Simulation summary

orthorhombic ScNbB4 [Cmcm] was studied in DFT (r2SCAN), where its E_f equals -0.97 eV per atom.

Within DFT (r2SCAN), tetragonal Li4Se [I41/amd] is found to have an E_f of -0.74 eV per atom.

Sc2GeI2 [R-3m] was studied in r²SCAN+rVV10, where its E_f equals -1.26 eV per atom.

Within r²SCAN+rVV10, Mn2Sc7S10 [C2/m] is found to have an E_f of -1.97 eV per atom.

rhombohedral AgCrSe2 [R3m] was studied in DFT (r2SCAN), where its E_f equals -0.55 eV per atom.

Within r²SCAN+rVV10, tetragonal CdAs2 [I4122] is found to have an E_f of -0.13 eV per atom. As measured, CdAs2 (I4122) has a formation enthalpy of -4.2 kcal/mol (298 K).

trigonal Fe2UO6 [P-31c] was studied in DFT (r2SCAN), where its E_f equals -2.25 eV per atom.

Within DFT (r2SCAN), cubic ReO3 [Pm-3m] is found to have an E_f of -1.76 eV per atom. Experiment gives it a formation enthalpy of -593.27 kJ/mol, or -1.5372 eV/atom (298 K).